Calculated properties

r²SCAN run on inverse perovskite Nd3InN finished: absolute Raman scattering efficiency of the strongest line = 0 ×10⁻⁹ per cm per sr, total Raman efficiency S_tot = 0 ×10⁻⁹ per cm per sr